cubic perovskite CsCaF₃ was studied in r2SCAN meta-GGA, where its mean Bader charge (Cs) equals 0.90 e, its mean Bader charge (Ca) equals 1.67 e and its mean Bader charge (F) equals -0.86 e. Sr₂BN₂Br (R-3m) was studied in r2SCAN meta-GGA, where its mean Bader charge (Sr) equals 1.57 e, its mean Bader charge (B) equals 2.11 e, its mean Bader charge (N) equals -2.21 e and its mean Bader charge (Br) equals -0.83 e. Within r2SCAN meta-GGA, AgZn₅Al₂ (Pbam) is found to have a mean Bader charge (Ag) of -0.68 e, a mean Bader charge (Zn) of -0.19 e and a mean Bader charge (Al) of 0.81 e. ScMg2Pd2Zn (Pmc21) was studied in r2SCAN meta-GGA, where its mean Bader charge (Sc) equals 1.60 e, its mean Bader charge (Mg) equals 1.50 e, its mean Bader charge (Pd) equals -2.21 e and its mean Bader charge (Zn) equals -0.19 e. Within r2SCAN meta-GGA, ScAuIn₂ (P4/mmm) is found to have a mean Bader charge (Sc) of 1.48 e, a mean Bader charge (Au) of -1.23 e and a mean Bader charge (In) of -0.13 e. BaSrCdSbP (Cmc2₁) was studied in r²SCAN+rVV10, where its mean Bader charge (Ba) equals 1.33 e, its mean Bader charge (Sr) equals 1.39 e, its mean Bader charge (Cd) equals 0.24 e, its mean Bader charge (Sb) equals -1.47 e and its mean Bader charge (P) equals -1.49 e. Zr₈Sn (I4/mmm) was studied in r2SCAN meta-GGA, where its mean Bader charge (Zr) equals 0.21 e and its mean Bader charge (Sn) equals -1.63 e. V12Sn3Bi (Pmmm) was studied in r2SCAN meta-GGA, where its mean Bader charge (V) equals 0.40 e, its mean Bader charge (Sn) equals -1.19 e and its mean Bader charge (Bi) equals -1.24 e. Within r2SCAN meta-GGA, Pd4SnTe (Cmcm) is found to have a mean Bader charge (Pd) of -0.24 e, a mean Bader charge (Sn) of 0.80 e and a mean Bader charge (Te) of 0.14 e. CaAuP (P6₃/mmc) was studied in r2SCAN meta-GGA, where its mean Bader charge (Ca) equals 1.48 e, its mean Bader charge (Au) equals -0.67 e and its mean Bader charge (P) equals -0.81 e. PbSe (Cmcm) was studied in r²SCAN+rVV10, where its mean Bader charge (Pb) equals 0.91 e and its mean Bader charge (Se) equals -0.91 e. La₂Ni₂Pd (P4/mbm) was studied in r2SCAN meta-GGA, where its mean Bader charge (La) equals 1.29 e, its mean Bader charge (Ni) equals -0.79 e and its mean Bader charge (Pd) equals -1.01 e. Hf2Fe3Si4 (Cmce) was studied in r2SCAN meta-GGA, where its mean Bader charge (Hf) equals 1.58 e, its mean Bader charge (Fe) equals -0.45 e and its mean Bader charge (Si) equals -0.45 e. Ni7InAs2 (I4/mmm) was studied in r2SCAN meta-GGA, where its mean Bader charge (Ni) equals 0.00 e, its mean Bader charge (In) equals 0.52 e and its mean Bader charge (As) equals -0.26 e. Within r2SCAN meta-GGA, SmMn₄Al₈ (I4/mmm) is found to have a mean Bader charge (Sm) of 1.36 e, a mean Bader charge (Mn) of -1.07 e and a mean Bader charge (Al) of 0.36 e. Within r2SCAN meta-GGA, Sr₂CaNi₇B₂ (R-3m) is found to have a mean Bader charge (Sr) of 1.18 e, a mean Bader charge (Ca) of 1.33 e, a mean Bader charge (Ni) of -0.43 e and a mean Bader charge (B) of -0.32 e.